Calculated properties

Formula	Space group	Case	Method	Remark	Result	lab value
2H-molybdenum(IV) selenide	-	-	r²SCAN+rVV10 with HSE06 band edges	-	p type limit above valence band -1.53 eV; n type limit below conduction band -1.02 eV	-
Ba2 C5 Ca2 Ni3	C2/m, #12	(20-1)-oriented surface, terminated by a half layer of NiC over Ba	r²SCAN	-	outer atoms move out from slab middle (Ni) -0.35 Å; outer atoms move out from slab middle (C) -0.19 Å	-
Ba6SSe3Te2	C2/m	-	MS-PBEl	doubtful: it includes the strain energy of another functional's geometry	formation energy -2.07 eV per atom	-
Ag2 In5 Y4	P2/m, #10	-	r²SCAN	-	states at the Fermi level per eV per atom of its element (Y 4d) 1.10; states at the Fermi level per eV per atom of its element (Ag 4d) 0.058; states at the Fermi level per eV per atom of its element (In 5s) 0.037; states at the Fermi level per eV per atom of its element (In 5p) 0.42	-
Mg1 S8 V4	F-43m, #216	temperature: 300 K	r²SCAN	-	median free path (heat carriers) 100 nm; median speed (heat carriers) 3.2 km/s; median lifetime (heat carriers) 25 ps	-
Ag1 O8 S2 V1	R-3, #148	-	r²SCAN+U and HSE06	-	static dielectric constant 14.0	-
Co2HAsO6	P1	-	r²SCAN+U	-	formation energy -1.20 eV per atom	-
Cu4 Mg1 Y1	F-43m, #216	-	HISS	-	density of states within about 0.2 eV of the Fermi level 0.350 states/eV per atom	-
Bi7 O18 Ta3	C2/m, #12	-	r²SCAN	-	elastic constant (C46) 12.4 GPa	-
Cr1 Mg1 O7 P2	C2, #5	-	r²SCAN+U and HSE06	-	elastic constant (C44) 95.5 GPa; elastic constant (C55) 76.0 GPa; elastic constant (C66) 47.5 GPa; elastic constant (C15) 16.5 GPa; elastic constant (C25) 30.3 GPa; elastic constant (C35) 40.9 GPa	-
Pr2Bi	I4/mmm	-	r²SCAN+rVV10	-	elastic constant (C11) 84.5 GPa; elastic constant (C12) 41.4 GPa; elastic constant (C13) 37.3 GPa; elastic constant (C33) 114 GPa; elastic constant (C44) 29.2 GPa; elastic constant (C66) 49.2 GPa	-
hexagonal PbI2(0001) [4H polytype] grown on rhombohedral MgB9N(0001)	-	-	r²SCAN+rVV10	-	work of separation 0.295 J/m²; shortest distance across 3.17 Å; interface dipole -0.0752 eV	-
Fe1 Pd1 V2	P4/mmm, #123	-	r²SCAN	-	field gradient Vzz (V) 1.02 ×10²¹ V/m²; field gradient's asymmetry (V) 0.00; quadrupole coupling size (V) 1.28 MHz; highest NQR line (V) 0.274 MHz; field gradient Vzz (Fe) 1.39 ×10²¹ V/m²; field gradient's asymmetry (Fe) 0.00	-
TaWGeSi3	P4mm	+0.8% biaxial strain in the (100) plane	r²SCAN	-	volume 14.5 Å³ per atom	-
Co2NiGe3	C2/m	-	PET-OMat-S (machine-learned potential)	-	lowest optical phonon at the zone centre (negative if imaginary) 107.2 cm⁻¹	-
BSe	Cmc21	-	r²SCAN+D4	-	barrier to sliding 0.78 meV/Å²; barrier to sliding, at the harder gap if there are two 0.78 meV/Å²	-
Ga1 Nb6 Ti1	Amm2, #38	-	r²SCAN	-	nearest neighbours (Ti–Nb) 2.80 Å; nearest neighbours (Nb–Nb) 2.81 Å; nearest neighbours (Ti–Ga) 2.84 Å	-
alpha-chromium sesquioxide	-	using the r2SCAN+U-optimized structure	G0W0 from r²SCAN+U	-	calculated band gap 3.90 eV	band gap = 3.4 eV
Sr2Zn2O2SeS	P3m1	-	r²SCAN shifted to the HSE06 gap	-	refractive index at 589 nm (across c) 2.26; refractive index at 589 nm (along c) 2.08	-
Bi3 Cu1 Ge2	Imm2, #44	-	HSE06	-	density of states within about 0.2 eV of the Fermi level 0.142 states/eV per atom	-
AgGa3As2Se2	P-4m2	at 300 K	r²SCAN	-	median speed (heat carriers along the worst direction) 1.8 km/s; median lifetime (heat carriers along the worst direction) 36 ps	-
Bi1 Cu1 F2 S1	Cmcm, #63	-	r²SCAN + spin-orbit coupling	-	undoped carriers of each sign (900 K) 9.2e+15 per cm³	-
non-crystalline (HfO2)0.77(TiO2)0.23	-	-	r²SCAN+rVV10	a learned potential made the glass	harmonic heat capacity (500 K) 0.369 J/(g K); harmonic heat capacity (600 K) 0.382 J/(g K)	-
Bi1 Cs2 P1 Sr2	P4mm, #99	(100) biaxial strain, ε∥ = +3%, ε⊥ = 0	PBEsol	-	lowest optical phonon at the zone centre (negative if imaginary) 17.80 cm⁻¹	-
RbFeCl3	Pm-3m	-0.75% uniaxial strain along [001]	LDA+U	-	calculated band gap 0.00 eV	-
Y3Co4Si4	Immm	-	r²SCAN + spin-orbit coupling	-	spin magnetisation 0.09 T	-
S1 Se1 Si1	Ima2, #46	(010)-oriented surface, terminated by Se over S, from the bulk band edges	HSE06	-	surface ionization energy 6.53 eV	-
La(HCO2)3 (lanthanum(III) formate)	R3m, #160	-	r²SCAN	-	mean on site force constant (La) 189 N/m; mean on site force constant (H) 222 N/m; mean on site force constant (C) 925 N/m; mean on site force constant (O) 413 N/m	-
Be2Am2GeO7	P-421m	-	r²SCAN	-	magnetisation 1.00 T	-
Ca1 O12 P4 Rb2	I-4, #82	-	r²SCAN	-	energy above hull 1 meV/atom; cohesive energy 5.28 eV/atom; density 3.09 g/cm³	-
O4 Pd1 Zn2	Imma, #74	-	r²SCAN	-	elastic constant (C44) 74.1 GPa; elastic constant (C55) 61.6 GPa; elastic constant (C66) 39.9 GPa	-
Fe4 Hf1 Zn8	I4/mmm, #139	-	r²SCAN	-	plasma frequency 2.97 eV; rms Fermi velocity 2.70 ×10⁵ m/s; resistivity times mean free path 16.0 ×10⁻¹⁶ Ω m²; lowest plasma frequency 2.89 eV; highest plasma frequency 3.11 eV; resistivity times mean free path along best axis 14.3 ×10⁻¹⁶ Ω m²	-